Computed values

crystal  space group  system  method  remark  result
HgCN2  P21/c  -  r²SCAN and r²SCAN+rVV10  -  optical dielectric constant 4.56; ε_ion 6.67; n 2.14; birefringence 0.736; reflectance R (hν < Eg) 0.131; optical polarizability 7.78 Å³ per formula unit
K2BaNpF8  I-4m2  -  r²SCAN+U  -  VBM offset between the two spin channels 1.97 eV; conduction band edge splitting ΔEc between spin channels 1.00 eV
LiGaGe2N4  I-4  -  r2SCAN  -  r2SCAN high-frequency relative permittivity 5.05
MgCePd2P2  P-3m1  in the MgCeNi2P2 lattice  r²SCAN+rVV10  doubtful: the gap is so narrow that the bands may be crossed or inverted  computed Eg^dir 0.149 eV
amorphous Hf0.9Be0.1O1.9/monolayer MoSe2 heterojunction  -  -  dielectric-dependent PBE0  a learned potential made the glass; this method failed its lab check  computed energy gap of the insulator 6.090 eV
Cr3Fe  P2/m  -  r2SCAN  -  chromium 3d occupation number per atom 5.1; barycentre of the filled part of the Cr 3d band referenced to the Fermi energy -2.74 eV; iron 3d occupation number per atom 6.8; barycentre of the filled part of the Fe 3d band referenced to the Fermi energy -2.64 eV
BaIr2Sn2  I4/mmm  (100) face, 6.7 Å thin film  BEEF-vdW  -  WF 3.66 eV
amorphous Y40O60 (at.%)  -  nitrogen interstitial (N_i), average over sites  HSE06  this method failed its lab check; a learned potential made the glass  triple acceptor level (2-/3-) above Ev 2.68 eV; triple acceptor level (2-/3-) below Ec 2.47 eV; transition level (1+/1-) above Ev 2.19 eV; transition level (1+/1-) below Ec 2.97 eV; transition level (1-/3-) above Ev 3.08 eV; transition level (1-/3-) below Ec 2.07 eV
ordered MgS0.5Te0.5  I-42d  -  r2SCAN  -  E_form -1.33 eV per atom
MoAs2O7  P21/c  -  HSE06  -  computed Eg^dir 4.04 eV
Ti5V  P-62m  -  HSE06  -  density of electronic states g(E) within roughly 0.2 eV on either side of the Fermi level 0.985 states/eV per atom
BaCuZn2  R-3m  -  r2SCAN  -  volume 23.5 Å3/atom
Na2LiBN2  C2/m  -  r2SCAN  -  E_hull 31 meV per atom; cohesive energy (E_coh) 3.98 eV per atom; ρ 2.15 g/cc
Ti2NbP2  P4/mbm  -  r2SCAN  -  Im ε_inter at ħω = 0.5 eV 88; Im ε_inter at ħω = 0.75 eV 48; Im ε_inter at ħω = 1 eV 41; Im ε_inter at ħω = 1.25 eV 37; Im ε_inter at ħω = 1.5 eV 25; Im ε_inter at ħω = 2 eV 17
ordered Ta0.375Nb0.625As0.375P0.625  P1  substitutional bismuth impurity at the phosphorus site (Bi_P) (next to 6 Nb), 1/10 substitution  PET-OMat-S (machine-learned potential)  -  substitutional energy 3.75 eV
MgCd2SeSTe  Cm  -  WC  -  average electron effective mass 0.11 mₑ